Calculated properties

triclinic O8P2SrVZn in P-1 / r²SCAN+U / unit-cell volume (Z = 2): 314.1 Å³
monoclinic Hg2Pb4SnTe8Zn in C2/m / GGA-PBEsol / volume of the unit cell (Z = 2): 962.2 Å³